Ca$_{2}$Ir$_{3}$PtGe$_{4}$ in P$\bar{4}$m2 by r2SCAN => imaginary part of the interband dielectric function at 3 eV 8.3, imaginary part of the interband dielectric function at 5 eV 6.5
CoIr$_{5}$Al$_{6}$ in Cmmm by r2SCAN => formation energy per atom -0.97 eV/atom
La$_{6}$Ni$_{23}$ in Fm$\bar{3}$m by r2SCAN (remark: the magnetic order is undecided) => site magnetic moment (max.) 0.45 μ_B, saturation magnetization 0.14 T, magnitude of the spin polarization at the Fermi level 27 %, energy of the lowest non-ferromagnetic order relative to the ferromagnetic state 1 meV per magnetic atom
Sr$_{2}$Ni$_{2}$BN$_{3}$ in P4/mmm by r2SCAN => volume 15.8 A^3/atom
Ti2VFe5B2 in P4/mbm by r2SCAN => (ρλ)_max (worst transport axis) 43.4 ×10⁻¹⁶ Ω m², charge-current spin polarization P$_{j}$ -19 %
Cs$_{2}$FeBr$_{4}$ in P$\bar{1}$ by r2SCAN+U+rVV10 shifted to the HSE06 gap => index of refraction at 589 nm along a principal axis tilted 26° from b 1.76, 589 nm refractive index for polarization 27° off the c-axis 1.77, refractive index (589 nm, nearly ⊥ bc plane) 1.77
Bi3MgZn2O8 in P-1 by r2SCAN => bulk modulus 68.5 GPa
Ga3AlP2Sb2 in Cmm2 by HSE06 => lowest Γ-point phonon frequency excluding acoustic modes (imaginary reported as negative) 71.34 cm-1